Mn7F16 (R-3) by PBEsol+DMFT at 600 K -> proportion of states on the magnetic ions at that gap's poorer edge 86 %